Simulation summary

compound  space group  theory  result
TlFeTc2O8  P-1  r2SCAN+U  unit cell volume 205.8 Å³; number of atoms in the cell 12; volume per atom 17.15 Å³
PbZr2O2  I4/mmm  hybrid DFT (HSE06)  unit-cell volume (Z = 2) 161.4 Å³
InAl4Sb5  Imm2  PET-OMat-S (machine-learned potential)  unit-cell volume 627.4 Å³; number of formula units Z 2
CuPt-ordered Ga2AsP  -  r2SCAN+rVV10  unit cell volume (hexagonal axes) 255.1 Å³; number of formula units Z 3
MoBAs  Cmmm  DFT (r2SCAN)  unit-cell volume 171.4 Å³; number of atoms in the cell 12; volume per atom 14.28 Å³
Ra3Ac(BO3)3  R-3  DFT (r2SCAN)  volume of the unit cell (hexagonal axes, 96 atoms) 1568 Å³
KZnInP2  C2/m  r2SCAN+rVV10  unit cell volume (20 atoms) 505.8 Å³
Co2VSi3  P-4m2  PET-OMat-S (machine-learned potential)  volume of the conventional unit cell 78.66 Å³; number of formula units Z 1; volume per atom 13.11 Å³
scheelite-type neodymium arsenate  -  DFT (r2SCAN)  cell volume V (24 atoms) 305.0 Å³; volume per atom 12.71 Å³
HfNb3N4  Pm-3m  PET-OMAD-S (machine-learned potential)  cell volume V 85.52 Å³; number of formula units Z 1
ordered Si0.5Ge0.5  I-4m2  SevenNet-0 (machine-learned potential)  volume of the conventional unit cell 68.88 Å³; number of atoms in the cell 4
Ca2Zn2SiAs  P-6m2  SG4  conventional cell volume 124.8 Å³; number of atoms in the cell 6
Cu2ZrO3  Cm  DFT (r2SCAN)  unit cell volume 333.4 Å³; number of formula units Z 4; volume per atom 13.89 Å³
GaIn3P2Sb2  Amm2  PET-OMAD-S (machine-learned potential)  cell volume 452.0 Å³; number of formula units Z 2
Li4SO  P4/mmm  DFT-PBEsol  unit-cell volume (6 atoms) 68.48 Å³
NbTi3O8  C222  CHGNet 0.3.0 (machine-learned potential)  cell volume 292.9 Å³; number of atoms in the cell 24
Cr5B3  I4/mcm  PET-OMATPES (a learned potential that was trained on r2SCAN), at its own relaxed structure and not DFT's  unit cell volume (Z = 4) 289.3 Å³
Ge5Se3S3  Cm  PET-OMat-S (machine-learned potential)  cell volume V 497.1 Å³; number of atoms in the cell 22; volume per atom 22.59 Å³
δ-gallium selenide  P6_3mc  RPBE+D3  unit cell volume 407.4 Å³; number of atoms in the cell 16
ordered Si0.5Ge0.5ZrO4  Pmm2  DFT-PBEsol  unit cell volume 124.3 Å³; number of atoms in the cell 12
LaNi2Si2  I4/mmm  DFT-PBEsol  unit-cell volume (10 atoms) 158.8 Å³
AgVTeO6  Cc  r2SCAN+U  cell volume V (Z = 8) 1012 Å³
Mg4HfSnSi2N8  P1  PET-OMat-S (machine-learned potential)  volume of the conventional unit cell (16 atoms) 200.1 Å³; volume per atom 12.51 Å³
AgTa4S8  P6_3/mmc  DFT (r2SCAN)  unit cell volume (26 atoms) 519.0 Å³; volume per atom 19.96 Å³